Computed values

| Crystal | Symmetry | Method | Total spin moment [μB/formula unit] |
|---|---|---|---|
| intermetallic MgMn5Pd6 | Cmmm, #65 | r2SCAN | 0.00 |